First-principles data

| crystal | space group | functional | remark | result |
|---|---|---|---|---|
| VMoRh | P4/nmm | r2SCAN | - | 11 component of the elastic stiffness tensor in Voigt notation 360 GPa; 12 component of the elastic stiffness tensor in Voigt notation 195 GPa; 13 component of the elastic stiffness tensor in Voigt notation 180 GPa; 33 component of the elastic stiffness tensor in Voigt notation 303 GPa; 44 component of the elastic stiffness tensor in Voigt notation 89.6 GPa; 66 component of the elastic stiffness tensor in Voigt notation 118 GPa |
| BaAgAuGeSe4 | C2 | r2SCAN+rVV10 | - | 44 component of the elastic stiffness tensor in Voigt notation 11.6 GPa; 55 component of the elastic stiffness tensor in Voigt notation 13.7 GPa; 66 component of the elastic stiffness tensor in Voigt notation 11.3 GPa; 15 component of the elastic stiffness tensor in Voigt notation -15.1 GPa; 25 component of the elastic stiffness tensor in Voigt notation -0.4 GPa; 35 component of the elastic stiffness tensor in Voigt notation -10.9 GPa |
| WNiP | P-62m | r2SCAN | - | 11 component of the elastic stiffness tensor in Voigt notation 414 GPa; 12 component of the elastic stiffness tensor in Voigt notation 231 GPa; 13 component of the elastic stiffness tensor in Voigt notation 211 GPa; 33 component of the elastic stiffness tensor in Voigt notation 334 GPa; 44 component of the elastic stiffness tensor in Voigt notation 101 GPa |
| LaF3 | P6_3/mmc | r2SCAN | - | 11 component of the elastic stiffness tensor in Voigt notation 177 GPa; 12 component of the elastic stiffness tensor in Voigt notation 125 GPa; 13 component of the elastic stiffness tensor in Voigt notation 60.3 GPa; 33 component of the elastic stiffness tensor in Voigt notation 250 GPa; 44 component of the elastic stiffness tensor in Voigt notation 26.6 GPa |
| Ba2Sr6Pt | Fm-3m | r2SCAN | - | 11 component of the elastic stiffness tensor in Voigt notation 16.8 GPa; 12 component of the elastic stiffness tensor in Voigt notation 9.7 GPa; 44 component of the elastic stiffness tensor in Voigt notation 10.0 GPa |
| Bi2ScRhO6 | P2_1/c | r2SCAN | - | 11 component of the elastic stiffness tensor in Voigt notation 253 GPa; 12 component of the elastic stiffness tensor in Voigt notation 156 GPa; 13 component of the elastic stiffness tensor in Voigt notation 115 GPa; 22 component of the elastic stiffness tensor in Voigt notation 264 GPa; 23 component of the elastic stiffness tensor in Voigt notation 124 GPa; 33 component of the elastic stiffness tensor in Voigt notation 294 GPa |
| Ti5VCo6 | Immm | r2SCAN | - | 11 component of the elastic stiffness tensor in Voigt notation 287 GPa; 12 component of the elastic stiffness tensor in Voigt notation 112 GPa; 13 component of the elastic stiffness tensor in Voigt notation 103 GPa; 22 component of the elastic stiffness tensor in Voigt notation 277 GPa; 23 component of the elastic stiffness tensor in Voigt notation 116 GPa; 33 component of the elastic stiffness tensor in Voigt notation 282 GPa |
| NbFeCoIr | Pmmm | r2SCAN | - | 44 component of the elastic stiffness tensor in Voigt notation 137 GPa; 55 component of the elastic stiffness tensor in Voigt notation 130 GPa; 66 component of the elastic stiffness tensor in Voigt notation 141 GPa |
| NiRhPt | Cm | r2SCAN | - | 46 component of the elastic stiffness tensor in Voigt notation 3.2 GPa |
| Sr11InP9 | Iba2 | r2SCAN+rVV10 | - | 44 component of the elastic stiffness tensor in Voigt notation 33.3 GPa; 55 component of the elastic stiffness tensor in Voigt notation 32.1 GPa; 66 component of the elastic stiffness tensor in Voigt notation 32.2 GPa |
| TiFeSi | Amm2 | r2SCAN | - | 11 component of the elastic stiffness tensor in Voigt notation 196 GPa; 12 component of the elastic stiffness tensor in Voigt notation 138 GPa; 13 component of the elastic stiffness tensor in Voigt notation 115 GPa; 22 component of the elastic stiffness tensor in Voigt notation 281 GPa; 23 component of the elastic stiffness tensor in Voigt notation 73.5 GPa; 33 component of the elastic stiffness tensor in Voigt notation 303 GPa |
| LiFe(AsO4)(OH) | P-1 | r2SCAN+U | - | 44 component of the elastic stiffness tensor in Voigt notation 62.6 GPa; 55 component of the elastic stiffness tensor in Voigt notation 50.5 GPa; 66 component of the elastic stiffness tensor in Voigt notation 40.2 GPa; 14 component of the elastic stiffness tensor in Voigt notation 0.5 GPa; 15 component of the elastic stiffness tensor in Voigt notation 4.5 GPa; 16 component of the elastic stiffness tensor in Voigt notation -13.0 GPa |
| Nb3W(PO4)6 | R3 | r2SCAN+U | - | 15 component of the elastic stiffness tensor in Voigt notation -3.0 GPa |
| RbGeI3 | P2_12_12_1 | r2SCAN+rVV10 and r2SCAN | - | 11 component of the elastic stiffness tensor in Voigt notation 14.0 GPa; 12 component of the elastic stiffness tensor in Voigt notation 10.0 GPa; 13 component of the elastic stiffness tensor in Voigt notation 7.0 GPa; 22 component of the elastic stiffness tensor in Voigt notation 20.6 GPa; 23 component of the elastic stiffness tensor in Voigt notation 13.4 GPa; 33 component of the elastic stiffness tensor in Voigt notation 30.3 GPa |
| Er2Mg2Ru | I4/mmm | r2SCAN | - | 11 component of the elastic stiffness tensor in Voigt notation 139 GPa; 12 component of the elastic stiffness tensor in Voigt notation 24.8 GPa; 13 component of the elastic stiffness tensor in Voigt notation 43.1 GPa; 33 component of the elastic stiffness tensor in Voigt notation 58.0 GPa; 44 component of the elastic stiffness tensor in Voigt notation 45.3 GPa; 66 component of the elastic stiffness tensor in Voigt notation 24.1 GPa |
| CaGeIrO5 | C2/c | r2SCAN | elastically unstable | 46 component of the elastic stiffness tensor in Voigt notation 47.4 GPa |
| C24H22Br6N4O2Pt | P-1 | r2SCAN+rVV10 | - | 45 component of the elastic stiffness tensor in Voigt notation -2.3 GPa; 46 component of the elastic stiffness tensor in Voigt notation 3.2 GPa; 56 component of the elastic stiffness tensor in Voigt notation -2.4 GPa |
| CaYPdZn | Amm2 | r2SCAN | - | 44 component of the elastic stiffness tensor in Voigt notation 22.6 GPa; 55 component of the elastic stiffness tensor in Voigt notation 25.6 GPa; 66 component of the elastic stiffness tensor in Voigt notation 27.1 GPa |
| Na2Ge3P3 | C2/m | r2SCAN | - | 11 component of the elastic stiffness tensor in Voigt notation 45.8 GPa; 12 component of the elastic stiffness tensor in Voigt notation 15.0 GPa; 13 component of the elastic stiffness tensor in Voigt notation 21.7 GPa; 22 component of the elastic stiffness tensor in Voigt notation 136 GPa; 23 component of the elastic stiffness tensor in Voigt notation 15.3 GPa; 33 component of the elastic stiffness tensor in Voigt notation 55.9 GPa |
| NiSb2Se4 | C2/m | r2SCAN+rVV10 | - | 46 component of the elastic stiffness tensor in Voigt notation 1.8 GPa |
| Ba3Y4O9 | R32 | r2SCAN | - | 11 component of the elastic stiffness tensor in Voigt notation 191 GPa; 12 component of the elastic stiffness tensor in Voigt notation 85.6 GPa; 13 component of the elastic stiffness tensor in Voigt notation 56.7 GPa; 33 component of the elastic stiffness tensor in Voigt notation 211 GPa; 44 component of the elastic stiffness tensor in Voigt notation 38.8 GPa; 14 component of the elastic stiffness tensor in Voigt notation -3.3 GPa |
| C14H15ClO2S | P-1 | r2SCAN+rVV10 | - | 44 component of the elastic stiffness tensor in Voigt notation 4.9 GPa; 55 component of the elastic stiffness tensor in Voigt notation 10.0 GPa; 66 component of the elastic stiffness tensor in Voigt notation 7.0 GPa; 14 component of the elastic stiffness tensor in Voigt notation -1.7 GPa; 15 component of the elastic stiffness tensor in Voigt notation -3.8 GPa; 16 component of the elastic stiffness tensor in Voigt notation 0.1 GPa |
| YRhAs | P-62m | r2SCAN | - | 11 component of the elastic stiffness tensor in Voigt notation 183 GPa; 12 component of the elastic stiffness tensor in Voigt notation 86.9 GPa; 13 component of the elastic stiffness tensor in Voigt notation 117 GPa; 33 component of the elastic stiffness tensor in Voigt notation 214 GPa; 44 component of the elastic stiffness tensor in Voigt notation 72.5 GPa |
| PbSbF7 | P-1 | r2SCAN+rVV10 | - | 45 component of the elastic stiffness tensor in Voigt notation 0.3 GPa; 46 component of the elastic stiffness tensor in Voigt notation 1.2 GPa; 56 component of the elastic stiffness tensor in Voigt notation 3.3 GPa |
| CaScIn | P63/mmc | r2SCAN | - | 11 component of the elastic stiffness tensor in Voigt notation 109 GPa; 12 component of the elastic stiffness tensor in Voigt notation 32.5 GPa; 13 component of the elastic stiffness tensor in Voigt notation 22.6 GPa; 33 component of the elastic stiffness tensor in Voigt notation 69.2 GPa; 44 component of the elastic stiffness tensor in Voigt notation 39.0 GPa |
| Cu2HgSiSe2S2 | C2 | r2SCAN | - | 44 component of the elastic stiffness tensor in Voigt notation 40.0 GPa; 55 component of the elastic stiffness tensor in Voigt notation 23.6 GPa; 66 component of the elastic stiffness tensor in Voigt notation 38.7 GPa; 15 component of the elastic stiffness tensor in Voigt notation -11.8 GPa; 25 component of the elastic stiffness tensor in Voigt notation -0.1 GPa; 35 component of the elastic stiffness tensor in Voigt notation 6.6 GPa |
| IrGe | Pnma | r2SCAN | - | 11 component of the elastic stiffness tensor in Voigt notation 392 GPa; 12 component of the elastic stiffness tensor in Voigt notation 161 GPa; 13 component of the elastic stiffness tensor in Voigt notation 132 GPa; 22 component of the elastic stiffness tensor in Voigt notation 189 GPa; 23 component of the elastic stiffness tensor in Voigt notation 155 GPa; 33 component of the elastic stiffness tensor in Voigt notation 264 GPa |
| Y2CuAl3 | Cm | r2SCAN | - | 11 component of the elastic stiffness tensor in Voigt notation 153 GPa; 12 component of the elastic stiffness tensor in Voigt notation 45.3 GPa; 13 component of the elastic stiffness tensor in Voigt notation 34.6 GPa; 22 component of the elastic stiffness tensor in Voigt notation 158 GPa; 23 component of the elastic stiffness tensor in Voigt notation 55.5 GPa; 33 component of the elastic stiffness tensor in Voigt notation 154 GPa |
| La2ZnSi | P21/m | r2SCAN | - | 11 component of the elastic stiffness tensor in Voigt notation 88.9 GPa; 12 component of the elastic stiffness tensor in Voigt notation 29.5 GPa; 13 component of the elastic stiffness tensor in Voigt notation 42.5 GPa; 22 component of the elastic stiffness tensor in Voigt notation 108 GPa; 23 component of the elastic stiffness tensor in Voigt notation 28.5 GPa; 33 component of the elastic stiffness tensor in Voigt notation 88.1 GPa |
| C14H20CoSi2 | P21 | r2SCAN+rVV10 | - | 11 component of the elastic stiffness tensor in Voigt notation 16.2 GPa; 12 component of the elastic stiffness tensor in Voigt notation 8.8 GPa; 13 component of the elastic stiffness tensor in Voigt notation 5.4 GPa; 22 component of the elastic stiffness tensor in Voigt notation 17.2 GPa; 23 component of the elastic stiffness tensor in Voigt notation 4.4 GPa; 33 component of the elastic stiffness tensor in Voigt notation 24.6 GPa |
| Ag(O2)F | P2_1 | r2SCAN+rVV10 | - | 44 component of the elastic stiffness tensor in Voigt notation 19.4 GPa; 55 component of the elastic stiffness tensor in Voigt notation 11.7 GPa; 66 component of the elastic stiffness tensor in Voigt notation 12.6 GPa; 15 component of the elastic stiffness tensor in Voigt notation -6.3 GPa; 25 component of the elastic stiffness tensor in Voigt notation 0.0 GPa; 35 component of the elastic stiffness tensor in Voigt notation -2.2 GPa |
| ScCuAuIn | F-43m | r2SCAN | - | 11 component of the elastic stiffness tensor in Voigt notation 130 GPa; 12 component of the elastic stiffness tensor in Voigt notation 106 GPa; 44 component of the elastic stiffness tensor in Voigt notation 64.2 GPa |